r2SCAN meta-GGA run on Li2Ca3N6 in Pmma, (131) surface, ending in 2 Li over 2 Ca finished: work function = 2.50 eV
DFT (PBEsol) run on TiSe2 (titanium diselenide), two-dimensional (2D) nanosheet finished: work function = 5.35 eV
r2SCAN meta-GGA run on K8Na3Tl13 in R-3m, rhombohedral, (0001) face, outermost layer half a plane of Na, subsurface 3 Tl finished: work function = 2.49 eV
r2SCAN meta-GGA run on Nb2MoSe in P4/nmm, tetragonal, (001) face finished: work function = 3.92 eV
r2SCAN meta-GGA run on LiRh2Si2 in P4/mbm, (111) surface finished: work function = 4.33 eV
r2SCAN meta-GGA run on WMo5Al2 in P-4m2, tetragonal, (101) face, outermost layer 2 Al, subsurface WMo finished: work function = 4.28 eV
r2SCAN+rVV10 run on YNiIn in P-62m, hexagonal, (10-10) face, 19.1 Å thick film finished: work function = 3.35 eV
DFT (PBEsol) run on Ti4MoTe4 in I4/m, tetragonal, (120) face finished: work function = 3.64 eV
r2SCAN meta-GGA run on HfNbC2 in R-3m, rhombohedral, (10-14) face finished: work function = 3.57 eV
r2SCAN meta-GGA run on La14MgIn in P4/mmm, tetragonal, (001) face, outermost layer La2MgIn, subsurface 4 La finished: work function = 2.78 eV
r2SCAN+rVV10 run on In2GeTe in I-42d, tetragonal, (101) face, outermost layer half a plane of Te, subsurface In finished: work function = 5.05 eV
r2SCAN meta-GGA run on Y3NiZn3Ge2 in P-62m, hexagonal, (11-20) face, outermost layer 2 Zn, subsurface NiGe2 finished: work function = 4.65 eV
r2SCAN meta-GGA run on LiGeB6 in Cmce, orthorhombic, (010) face finished: work function = 4.72 eV
r2SCAN meta-GGA run on TaNi4Pd in F-43m, cubic, (110) face, outermost layer 2 Ni, subsurface TaNi2Pd finished: work function = 4.31 eV
r2SCAN+D3(BJ) run on CaNbRh2 in P4/mmm, tetragonal, (110) face, 6.7 Å thick film finished: work function = 3.65 eV
MS-B86bl run on ZrPd5In4 in P4/mmm, tetragonal, (110) face, 9.4 Å thick film finished: work function = 4.21 eV
r2SCAN meta-GGA run on Mg2Ni3P in R-3m, rhombohedral, (10-11) face, outermost layer half a plane of Mg, subsurface Ni2P finished: work function = 3.42 eV
r2SCAN meta-GGA run on ScAg2Al in Fm-3m, (111) surface, ending in half a plane of Ag over Al finished: work function = 4.14 eV
DFT-LDA run on PdAuSn6Sb2, (100) film, about 12 Å thick (on the ordered crystal's own axes), with Bi for the outermost Sn finished: work function = 4.45 eV
optB86b-vdW run on TaMoTe2S2 in R-3m, (0001) surface finished: work function = 6.13 eV
DFT (PBEsol) run on Ir2AuZn3 in P4/mmm, tetragonal, (101) face, 11.6 Å thick film finished: work function = 4.48 eV
r2SCAN meta-GGA run on Co2NbGa in Fm-3m, (111) surface, ending in Co over Ga finished: work function = 3.84 eV
r2SCAN meta-GGA run on SrCd2 in Imma, orthorhombic, (101) face, outermost layer 2 Cd, subsurface Sr finished: work function = 3.88 eV
r2SCAN meta-GGA run on Th3Si2 in P4/mbm, tetragonal, (100) face finished: work function = 2.92 eV